Crystal & Symmetry & Functional & Electrical conductivity per relaxation time σ/τ of the undoped material in its most conductive direction at 600 K [×10¹⁸ per Ω m s] & Electrical conductivity per relaxation time σ/τ of the undoped material in its most conductive direction at 900 K [×10¹⁸ per Ω m s] & Second-largest eigenvalue of the σ/τ tensor at zero doping and 600 K [×10¹⁸ per Ω m s] & Second-largest eigenvalue of the σ/τ tensor at zero doping and 900 K [×10¹⁸ per Ω m s] & Undoped electrical conductivity over relaxation time along the third principal axis at 600 K [×10¹⁸ per Ω m s] & Undoped electrical conductivity over relaxation time along the third principal axis at 900 K [×10¹⁸ per Ω m s] \\
\hline
Ag2As3 & C2/m & HSE06 + spin-orbit coupling & 0.017 & 0.35 & 0.0097 & 0.18 & 0.0044 & 0.097 \\